Computed values

t-zirconia, free carriers (electrons) by PBEsol on HSE06 bands → conductivity effective mass along a at 300 K 0.66 m_0, m*<sub>cond</sub> (∥ c, 300 K) 2.1 m_0
chalcopyrite copper gallium sulfide, hole carriers by PBEsol on HSE06 bands+SOC → conductivity effective mass along a at 300 K 1.1 m_0, m*<sub>cond</sub> (∥ c, 300 K) 0.66 m_0
1T-PtS2 (P-3m1), electrons by PBEsol on HSE06 bands+SOC (remark: The power factor isn't converged with the carriers' mesh of wavevectors) → conductivity effective mass along a at 300 K 0.38 m_0, m*<sub>cond</sub> (∥ c, 300 K) 0.46 m_0